Computed values

1. HgNaSbO4 (space group I-4): GAM mean clamped-ion dielectric constant 3.579, directionally averaged long-wavelength refractive index 1.892
2. Cs3At2IBr3Cl3 (space group Cm): r2SCAN+D3(BJ)-ATM mean clamped-ion dielectric constant 3.376, directionally averaged long-wavelength refractive index 1.837
3. Pb4STe3 (space group C2/m): r²SCAN (remark: doubtful) mean clamped-ion dielectric constant 20.33, directionally averaged long-wavelength refractive index 4.509
4. Rb2Cs2OI2 (space group I4/mmm): PBEsol (remark: doubtful) mean clamped-ion dielectric constant 3.106, directionally averaged long-wavelength refractive index 1.762